BaRhSn3 in I4mm
functional: r²SCAN
energy above hull: 0.0 meV/atom
cohesive energy: 4.10 eV/atom
states at Fermi level: 0.38 per eV per atom
unenhanced Sommerfeld coefficient: 4.45 mJ/(mol K²)
density: 7.45 g/cm³
formation energy with spin-orbit coupling: -0.646 eV/atom

tetragonal Ca2Zn5Ge3 in P-4m2, No. 115
functional: r²SCAN
energy above hull: 135 meV/atom
cohesive energy: 2.58 eV/atom
states at Fermi level: 0.33 per eV per atom
unenhanced Sommerfeld coefficient: 7.7 mJ/(mol K²)
density: 5.38 g/cm³

Ta0.77Si0.23 glass
functional: r²SCAN
remark: a learned potential made the glass
states at Fermi level: 0.61 per eV per atom
bare Sommerfeld coefficient: 1.7 ×10⁻⁴ k_B/K per atom

orthorhombic Cs3ZnSn4 in Pmmn, No. 59
functional: r²SCAN
energy above hull: 24 meV/atom
cohesive energy: 2.38 eV/atom
states at Fermi level: 0.33 per eV per atom
unenhanced Sommerfeld coefficient: 6.24 mJ/(mol K²)
density: 4.52 g/cm³
formation energy with spin-orbit coupling: -0.315 eV/atom

orthorhombic Sc6Rh5Ag in Immm, No. 71
functional: r²SCAN
energy above hull: 26 meV/atom
cohesive energy: 5.43 eV/atom
states at Fermi level: 0.50 per eV per atom
unenhanced Sommerfeld coefficient: 14.0 mJ/(mol K²)
density: 7.24 g/cm³

GaSnAsO6 in P-31c
functional: r²SCAN
isochoric heat capacity (50 K): 13.5 J/(mol K)
isochoric heat capacity (100 K): 48.6 J/(mol K)
isochoric heat capacity (200 K): 115.2 J/(mol K)
isochoric heat capacity (298 K): 157.5 J/(mol K)
isochoric heat capacity (600 K): 203.4 J/(mol K)
isochoric heat capacity (1000 K): 216.0 J/(mol K)

monoclinic CaMgPuN3 in P21/m, No. 11
functional: r²SCAN
energy above hull: 60 meV/atom
cohesive energy: 4.75 eV/atom
states at Fermi level: 0.17 per eV per atom
unenhanced Sommerfeld coefficient: 2.46 mJ/(mol K²)
density: 7.27 g/cm³
formation energy with spin-orbit coupling: -1.237 eV/atom

orthorhombic Mg2PdPt in Cmmm, No. 65
functional: r²SCAN
energy above hull: 0.0 meV/atom
cohesive energy: 4.13 eV/atom
states at Fermi level: 0.20 per eV per atom
unenhanced Sommerfeld coefficient: 1.92 mJ/(mol K²)
density: 9.36 g/cm³
formation energy with spin-orbit coupling: -0.802 eV/atom

EuCo8P5 in Pmmn
functional: r²SCAN
energy above hull: 4 meV/atom
cohesive energy: 4.68 eV/atom
states at Fermi level: 0.36 per eV per atom
unenhanced Sommerfeld coefficient: 12.0 mJ/(mol K²)
density: 7.65 g/cm³

orthorhombic ZnBeO2 in Pna21, No. 33
functional: a learned potential, harmonic, on a structure that the potential relaxed and DFT didn't
ratio of the lowest phonon gap's upper edge to its lower (1 if there is no gap) by a learned potential: 1.42
zero-point energy by a learned potential: 88.3 meV per atom
vibrational entropy at 298 K by a learned potential: 54.4 J/(mol K)

hexagonal Mg6RhIn2 in P-62m, No. 189
functional: PBEsol+DMFT
electronic heat capacity coefficient γ: 7.848 mJ/(mol K²)

delafossite CuCoO2
functional: GGA-PBEsol
lowest optical phonon at the zone centre (negative if imaginary): 140.4 cm⁻¹
mean linear thermal expansion coefficient at 300 K: 5.854 10⁻⁶/K
thermal expansion coefficient across the c axis at 300 K: 8.062 10⁻⁶/K
thermal expansion coefficient along the c axis at 300 K: 1.440 10⁻⁶/K
mean Grüneisen parameter at 300 K: 1.104
heat capacity at constant pressure at 300 K: 72.40 J/(mol K)

trigonal Hf3AlCN in P-3m1, No. 164
functional: r²SCAN
energy above hull: 65 meV/atom
cohesive energy: 6.99 eV/atom
states at Fermi level: 0.33 per eV per atom
unenhanced Sommerfeld coefficient: 4.74 mJ/(mol K²)
density: 11.05 g/cm³
formation energy with spin-orbit coupling: -1.140 eV/atom

orthorhombic In14SnSb in Amm2, No. 38
functional: r²SCAN
cohesive energy: 2.45 eV/atom
states at Fermi level: 0.43 per eV per atom
unenhanced Sommerfeld coefficient: 16.3 mJ/(mol K²)
density: 7.11 g/cm³
formation energy with spin-orbit coupling: 0.012 eV/atom

hexagonal close-packed ruthenium (Ru)
functional: PBEsol+DMFT
electronic heat capacity coefficient γ: 2.251 mJ/(mol K²)
observed: Sommerfeld coefficient 3.1 mJ/(mol K²)

osbornite (titanium nitride) (TiN)
functional: GGA-PBEsol
mean linear thermal expansion coefficient at 300 K: 6.532 10⁻⁶/K
mean Grüneisen parameter at 300 K: 1.791
heat capacity at constant pressure at 300 K: 37.18 J/(mol K)
entropy at 298.15 K: 29.32 J/(mol K)
observed: linear thermal expansion coefficient 9.3 10⁻⁶/K (cubic), heat capacity 37.1 J/(mol K) (B1, 298.15 K), standard entropy 30.3 J/(mol K) (B1, 298.15 K)